TiVSi (space group P4/nmm, no. 129)
functional: PBEsol
volume of the unit cell (6 atoms): 84.95 Å³
volume per atom: 14.16 Å³

Fe3Rh3Si2 (space group Pmmm)
functional: r2SCAN
unit cell volume: 100.8 Å³
number of atoms in the cell: 8

Sr2ZrBiO6 (space group P21/c)
functional: SevenNet-l3i5 (machine-learned potential)
unit cell volume: 303.1 Å³
number of formula units Z: 2

RbMnO₂ (space group I-42d, no. 122)
functional: r2SCAN+U
cell volume V: 270.7 Å³
number of formula units Z: 4

Hg₆Se₄TeS (space group Cm, no. 8)
functional: PET-OMAD-S+D3(BJ) (machine-learned potential)
cell volume (24 atoms): 674.4 Å³

WIn₈ (space group I4/mmm, no. 139)
functional: HSEsol
cell volume V (18 atoms): 406.3 Å³
volume per atom: 22.57 Å³

Sc₃InO (space group Pm-3m, no. 221)
functional: r2SCAN
cell volume V (5 atoms): 87.15 Å³
volume per atom: 17.43 Å³

wurtzite-derived Zn₂PN₃
functional: HSE06
cell volume V: 251.5 Å³
number of atoms in the cell: 24
volume per atom: 10.48 Å³

MnGaAl₃O₇ (space group Cmme, no. 67)
functional: PBE+U
volume of the unit cell: 593.3 Å³
number of atoms in the cell: 48

Ca₂ScSe₃ (space group Fddd, no. 70)
functional: r2SCAN
unit cell volume: 2282 Å³
number of formula units Z: 16
volume per atom: 23.77 Å³

CaZrS3 (space group Pnma)
functional: r2SCAN
unit-cell volume (20 atoms): 417.0 Å³

LiNiO₂ (space group P-4m2, no. 115)
functional: PET-OMat-S (machine-learned potential)
cell volume (8 atoms): 83.56 Å³
volume per atom: 10.44 Å³